compound & symmetry & system & functional & remark & result \\
\hline
VNi₆Pt₂ & C2/m, no. 12 & - & r²SCAN+SOC & - & dimensionless magnetic hardness (κ) 2.66; theoretical (BH)_max 27 kJ/m³; spin magnetization μ₀M 0.37 T \\
BaLaPd₂Sb₂ & P3̄m1, no. 164 & neutral Ba antisite on the La site (Ba(La)), 24-atom cell & PBEsol & doubtful & electronic DOS in a window of about ±0.4 eV centered on the Fermi energy 0.561 states/eV per atom \\